When LaRhGe [#62] is calculated with r2SCAN meta-GGA, the ratio of the DOS at E$_F$ to the average DOS on the emptier side is 0.61 and the electronic density of states (DOS) averaged over the emptier side is 0.50 per eV per atom.